Crystal, Symmetry, Method, Volume of the conventional unit cell (hexagonal axes) [Å³], Number of formula units Z
rhombohedral GaLuRb2Br6, R-3, WC, 1045, 3